Computed values

With DFT-r2SCAN, we obtain for Zn₃Ba₄Si [Pmm2, orthorhombic] a stiffness coefficient c11 of 51.2 GPa, a stiffness coefficient c12 of 14.7 GPa, a stiffness coefficient c13 of 16.0 GPa, a stiffness coefficient c22 of 45.0 GPa, a stiffness coefficient c23 of 18.6 GPa and a stiffness coefficient c33 of 29.1 GPa. Calculations on Ga₃RhY₄ [Pmm2, orthorhombic] with DFT-r2SCAN yield a stiffness coefficient c44 of 28.6 GPa, a stiffness coefficient c55 of 34.5 GPa and a stiffness coefficient c66 of 56.3 GPa. Calculations on BaAg(CO3)2 [C2/c] with DFT-r2SCAN yield a stiffness coefficient c44 of 15.6 GPa, a stiffness coefficient c55 of 22.2 GPa, a stiffness coefficient c66 of 26.3 GPa, a stiffness coefficient c15 of -17.8 GPa, a stiffness coefficient c25 of -11.1 GPa and a stiffness coefficient c35 of -5.5 GPa. With r2SCAN+rVV10, we obtain for Rb₂P₂S₆ [Immm, orthorhombic] a stiffness coefficient c11 of 45.8 GPa, a stiffness coefficient c12 of 4.2 GPa, a stiffness coefficient c13 of 4.8 GPa, a stiffness coefficient c22 of 19.1 GPa, a stiffness coefficient c23 of 10.8 GPa and a stiffness coefficient c33 of 31.8 GPa. Calculations on Al₂FeY [Cmcm, orthorhombic] with DFT-r2SCAN yield a stiffness coefficient c44 of 59.3 GPa, a stiffness coefficient c55 of 84.1 GPa and a stiffness coefficient c66 of 48.3 GPa. With DFT-r2SCAN, we obtain for Sr2Zn3As2O2 [I4/mmm] a stiffness coefficient c11 of 169 GPa, a stiffness coefficient c12 of 64.9 GPa, a stiffness coefficient c13 of 36.8 GPa, a stiffness coefficient c33 of 95.9 GPa, a stiffness coefficient c44 of 40.8 GPa and a stiffness coefficient c66 of 57.6 GPa. Calculations on C₄₀H₂₄S₂ [P1̄, triclinic] with r2SCAN+rVV10 yield a stiffness coefficient c24 of 0.9 GPa, a stiffness coefficient c25 of -1.2 GPa, a stiffness coefficient c26 of 4.0 GPa, a stiffness coefficient c34 of -2.0 GPa, a stiffness coefficient c35 of 5.3 GPa and a stiffness coefficient c36 of -1.6 GPa. Calculations on PbICl [Pnma, orthorhombic] with r2SCAN+rVV10 yield a stiffness coefficient c44 of 25.5 GPa, a stiffness coefficient c55 of 11.9 GPa and a stiffness coefficient c66 of 19.5 GPa. Calculations on Zn₆ZrY [P6̄m2, hexagonal] with DFT-r2SCAN (remark: elastically unstable) yield a stiffness coefficient c11 of 95.4 GPa, a stiffness coefficient c12 of 104 GPa, a stiffness coefficient c13 of 70.1 GPa, a stiffness coefficient c33 of 168 GPa and a stiffness coefficient c44 of 48.4 GPa. With DFT-r2SCAN, we obtain for SiN2 [Pa-3] a stiffness coefficient c11 of 774 GPa, a stiffness coefficient c12 of 140 GPa and a stiffness coefficient c44 of 408 GPa. With DFT-r2SCAN, we obtain for Ir₂RhScB₂ [Cmmm, orthorhombic] a stiffness coefficient c11 of 433 GPa, a stiffness coefficient c12 of 142 GPa, a stiffness coefficient c13 of 202 GPa, a stiffness coefficient c22 of 417 GPa, a stiffness coefficient c23 of 190 GPa and a stiffness coefficient c33 of 424 GPa. With DFT-r2SCAN, we obtain for InPt₆Sc₅ [Immm, orthorhombic] a stiffness coefficient c11 of 223 GPa, a stiffness coefficient c12 of 124 GPa, a stiffness coefficient c13 of 102 GPa, a stiffness coefficient c22 of 181 GPa, a stiffness coefficient c23 of 136 GPa and a stiffness coefficient c33 of 203 GPa. With DFT-r2SCAN, we obtain for Sn₅InAu₄ [Immm, orthorhombic] a stiffness coefficient c11 of 92.0 GPa, a stiffness coefficient c12 of 57.0 GPa, a stiffness coefficient c13 of 52.2 GPa, a stiffness coefficient c22 of 76.7 GPa, a stiffness coefficient c23 of 51.5 GPa and a stiffness coefficient c33 of 107 GPa. With DFT-r2SCAN, we obtain for YAsSe [Pnma, orthorhombic] a stiffness coefficient c11 of 139 GPa, a stiffness coefficient c12 of 40.3 GPa, a stiffness coefficient c13 of 41.9 GPa, a stiffness coefficient c22 of 159 GPa, a stiffness coefficient c23 of 51.5 GPa and a stiffness coefficient c33 of 146 GPa. With DFT-r2SCAN, we obtain for Ag3AuZn4 [I4/mmm] a stiffness coefficient c11 of 163 GPa, a stiffness coefficient c12 of 69.8 GPa, a stiffness coefficient c13 of 111 GPa, a stiffness coefficient c33 of 110 GPa, a stiffness coefficient c44 of 62.3 GPa and a stiffness coefficient c66 of 21.0 GPa. With r2SCAN+rVV10, we obtain for VOTe [Pmmn, orthorhombic] a stiffness coefficient c44 of 16.2 GPa, a stiffness coefficient c55 of 11.7 GPa and a stiffness coefficient c66 of 55.8 GPa.